Computed values

Crystal  Space group  Theory  Result
orthorhombic Am2OCl8  No. 71  r2SCAN+rVV10  C44 3.1 GPa; C55 4.4 GPa; C66 1.3 GPa
monoclinic LaGaTe2  No. 11  r2SCAN+rVV10  C44 48.9 GPa; C55 31.2 GPa; C66 32.4 GPa; C15 3.1 GPa; C25 -4.6 GPa; C35 1.6 GPa
monoclinic LaPtSn2  No. 11  r²SCAN  C46 5.3 GPa
tetragonal Y2CrZnAs2O2  No. 115  r²SCAN  C11 175 GPa; C12 59.0 GPa; C13 51.3 GPa; C33 112 GPa; C44 28.5 GPa; C66 60.7 GPa
defect chalcopyrite zinc thiogallate  No. 82  r²SCAN  C16 0.9 GPa
tetragonal ScPdPt2  No. 123  r²SCAN  C11 274 GPa; C12 166 GPa; C13 156 GPa; C33 271 GPa; C44 101 GPa; C66 113 GPa
orthorhombic Cu2CdSnSe2S2  No. 42  r²SCAN  C11 113 GPa; C12 34.6 GPa; C13 54.4 GPa; C22 103 GPa; C23 56.2 GPa; C33 84.1 GPa
monoclinic Ta2VTe6  No. 12  r2SCAN+rVV10  C44 30.4 GPa; C55 14.1 GPa; C66 25.4 GPa; C15 6.1 GPa; C25 5.8 GPa; C35 10.1 GPa
orthorhombic PuTe3  No. 63  r2SCAN+rVV10  C44 14.7 GPa; C55 53.3 GPa; C66 15.0 GPa
triclinic CuH10As4O16  No. 2  r2SCAN+rVV10  C24 13.7 GPa; C25 -6.6 GPa; C26 -0.8 GPa; C34 7.4 GPa; C35 3.9 GPa; C36 -5.9 GPa
tetragonal HfZr2Ag  No. 123  r²SCAN  C11 179 GPa; C12 51.8 GPa; C13 86.5 GPa; C33 146 GPa; C44 69.4 GPa; C66 34.8 GPa
monoclinic Ba8SrPd4  No. 12  r²SCAN  C46 1.3 GPa
monoclinic Ba3Bi4O  No. 14  r2SCAN+rVV10  C11 40.6 GPa; C12 18.0 GPa; C13 24.5 GPa; C22 37.2 GPa; C23 31.3 GPa; C33 48.3 GPa
SrPt2O4  P-1  r²SCAN  C24 8.5 GPa; C25 0.7 GPa; C26 3.5 GPa; C34 30.2 GPa; C35 -7.6 GPa; C36 6.0 GPa
monoclinic Cs2SiSe2S  No. 12  r2SCAN+rVV10  C46 -0.2 GPa
orthorhombic ScNbPt2Sn2  No. 31  r²SCAN  C44 74.6 GPa; C55 74.5 GPa; C66 55.2 GPa
hexagonal CoNb3S6  No. 182  r²SCAN  C11 212 GPa; C12 59.4 GPa; C13 33.8 GPa; C33 127 GPa; C44 50.4 GPa
rhombohedral Co3FeS8  No. 148  r²SCAN  C11 231 GPa; C12 69.5 GPa; C13 71.9 GPa; C33 225 GPa; C44 83.3 GPa; C14 -2.3 GPa
rhombohedral MgC2S2O6F6 (magnesium triflate)  No. 148  r2SCAN+rVV10  C11 39.6 GPa; C12 -1.6 GPa; C13 9.4 GPa; C33 42.5 GPa; C44 9.7 GPa; C14 0.6 GPa
rhombohedral Y4Ge3S12  No. 161  r²SCAN  C11 69.4 GPa; C12 51.5 GPa; C13 41.2 GPa; C33 108 GPa; C44 24.3 GPa; C14 4.9 GPa
tetragonal CaSn4Te5  No. 139  r2SCAN+rVV10  C11 85.1 GPa; C12 46.9 GPa; C13 5.2 GPa; C33 123 GPa; C44 14.6 GPa; C66 61.9 GPa
monoclinic Sc5SiTe5  No. 12  r2SCAN+rVV10  C46 0.3 GPa
CaSc5  Cm  r²SCAN  C11 81.4 GPa; C12 23.2 GPa; C13 27.3 GPa; C22 91.6 GPa; C23 28.3 GPa; C33 86.2 GPa
W2O2(PO4)(P2O7)  P-1  r2SCAN+U  C44 41.1 GPa; C55 27.1 GPa; C66 26.2 GPa; C14 16.1 GPa; C15 5.7 GPa; C16 1.8 GPa